Formula  Symmetry  Method  Result
C15 NaPt2  -  r²SCAN  conventional cell volume (Z = 8) 422.9 Å³
Ba2CdAs2 (barium cadmium arsenide)  Ibam, No. 72  GGA-PBEsol  volume of the conventional unit cell 635.8 Å³; number of atoms in the cell 20
BaSrAu4Ag2Zn4  C2/m, No. 12  r2SCAN+D3(BJ)  unit cell volume 501.6 Å³; number of atoms in the cell 24
ScBN2  I-42d, No. 122  r²SCAN  volume of the unit cell 137.3 Å³; number of atoms in the cell 16
SnTe3  P4/mmm  vdW-DF3-opt1  volume of the conventional unit cell 127.0 Å³; number of formula units Z 1
Al2Ge2O7  C2/c, No. 15  r²SCAN  volume of the unit cell 504.2 Å³; number of formula units Z 4; volume per atom 11.46 Å³
TiCrRu2Ir4 intermetallic  P4/mmm, No. 123  r²SCAN  volume of the unit cell 110.3 Å³; number of formula units Z 1; volume per atom 13.79 Å³
Sn2ZrSe6 (tin zirconium selenide)  R-3, No. 148  r2SCAN+D3(BJ)  unit cell volume (hexagonal axes, Z = 3) 715.0 Å³
Ge2S3Se  R-3m, No. 166  r²SCAN  unit cell volume (hexagonal axes) 737.4 Å³; number of formula units Z 6
Ca2N2I  C2/c, No. 15  PET-MAD-S 1.6 (machine-learned potential)  cell volume V 405.7 Å³; number of formula units Z 4
Cd4Te3Se  Pmm2  r2SCAN+rVV10  unit cell volume 263.8 Å³; number of formula units Z 1
S  P3121  PET-MAD-S 1.6 (machine-learned potential)  unit-cell volume (3 atoms) 82.84 Å³
V6PdGe (vanadium palladium germanide)  Pm-3, No. 200  r²SCAN  unit cell volume (Z = 1) 110.0 Å³
Ba3Ge2B6O16  P-1, No. 2  r²SCAN  cell volume (27 atoms) 321.3 Å³
NbTeBr3  P2/c, No. 13  r2SCAN+rVV10  unit cell volume 595.6 Å³; number of atoms in the cell 20; volume per atom 29.78 Å³
Mn2TeI2  P-3m1  r2SCAN+rVV10  volume of the unit cell 176.9 Å³; number of formula units Z 1